{"formula": "nickel arsenide (Ni5As)", "sg": "C2/m", "xc": "r2SCAN", "shear modulus μ [GPa]": 64.1, "Young's modulus E [GPa]": 174, "Poisson ratio (ν)": 0.35, "crystallographic density D_x [g/cc]": 9.31, "hydrostatic bulk modulus [GPa]": 195, "universal anisotropy factor A_U": 1.2}
{"formula": "actinium molybdenum nitride (AcMoN3)", "sg": "C2/c", "xc": "r2SCAN", "principal component of the electric field gradient at the molybdenum site [×10²¹ V/m²]": 5.84, "(V_xx − V_yy)/V_zz at the Mo site": 0.79, "abs(C_Q) for Mo [MHz]": 3.10, "highest-frequency Mo NQR line [MHz]": 0.850}
{"formula": "La2Ti4O11", "sg": "C2/c", "xc": "r2SCAN", "high-frequency dielectric constant": 4.89, "ε_ion": 22.0, "real part of the refractive index": 2.21, "Δn": 0.130, "below-gap reflectance": 0.142, "α_el [Å³ per formula unit]": 29.0}
{"formula": "copper tantalum oxide (CuTaO3)", "sg": "C2/m", "xc": "the RPA on the volume (on r2SCAN's orbitals)", "RPA equilibrium volume [Å³/atom]": 13.73}
{"formula": "Sc7CBr12", "sg": "R3", "xc": "r2SCAN+rVV10", "K_0 [GPa]": 33}
{"formula": "KNH2SeO3", "sg": "P21/c", "xc": "r2SCAN+rVV10", "area-normalized exfoliation energy [meV/Å²]": 26.3, "energy cost per atom of exfoliating a layer [meV atom⁻¹]": 44, "monolayer E_vac − E_VBM [eV]": 6.46, "electron affinity E_EA of the free-standing monolayer [eV]": 1.60}
{"formula": "intermetallic RhPdGa2", "sg": "P4/mmm", "xc": "r2SCAN", "spectral width of the hyperbolic regime [eV]": 0.00, "mean ε2 over 800–2500 nm (interband only, no Drude term)": 18}
{"formula": "intermetallic YIr2Al3", "sg": "P6/mmm", "xc": "r2SCAN", "spectral reflectance R(λ) at 450 nm [%]": 35, "spectral reflectance R(λ) at 550 nm [%]": 38, "spectral reflectance R(λ) at 633 nm [%]": 48, "spectral reflectance R(λ) at 650 nm [%]": 50}
{"formula": "palladium silicide (Pd5Si3)", "sg": "C2/c", "xc": "r2SCAN", "spectral reflectance R(λ) at 450 nm [%]": 47, "spectral reflectance R(λ) at 550 nm [%]": 53, "spectral reflectance R(λ) at 633 nm [%]": 56, "spectral reflectance R(λ) at 650 nm [%]": 56}
{"formula": "ScNbO4", "sg": "I41/a", "xc": "r2SCAN", "high-frequency dielectric constant": 5.17, "ε_ion": 27.5, "real part of the refractive index": 2.27, "Δn": 0.130, "below-gap reflectance": 0.151, "α_el [Å³ per formula unit]": 9.10}
{"formula": "ordered Cd0.5Zn0.5Te", "sg": "Pna2_1", "xc": "HSE06", "ΔH_f [eV atom⁻¹]": -0.59}
{"formula": "intermetallic Sr3Pd2Sn3", "sg": "C2/m", "case": "(010) surface plane, 7.0 Å film", "xc": "PBEsol", "work function φ [eV]": 3.61}
{"formula": "GeAs4Se7", "sg": "P-3m1", "case": "(10-12) surface plane, outermost layer Se, subsurface AsSe, from the bulk band edges", "xc": "HSE06", "E_vac − E_CBM [eV]": 4.37}
{"formula": "sodium scandium bromide (NaSc3Br8)", "sg": "Cmc2_1", "xc": "r2SCAN+rVV10", "Sc 3d PDOS per atom integrated over occupied states": 1.7, "Br 4p PDOS per atom integrated over occupied states": 5.4, "centre of gravity of the occupied Br 4p states with respect to the top of the valence band [eV]": -4.64}
{"formula": "corundum aluminum oxide", "case": "Si_i migration, q = +4", "xc": "r2SCAN", "remark": "r2SCAN's barrier changed by +0.51 eV from the smaller supercell to the larger, so it may not be converged in the cell's size; this method missed its lab check", "E_mig for diffusion in three dimensions [eV]": 3.23}
{"formula": "BaPdP2", "sg": "Cmcm", "xc": "HSE06", "N(E) within ~0.2 eV of E_F [states/eV per atom]": 0.273}